DFT results

Cd3AsI2Cl (space group Pm) by HSE06 with spin-orbit coupling where it matters, averaged at 300 K -> average hole effective mass (HSE06) 0.47 m_e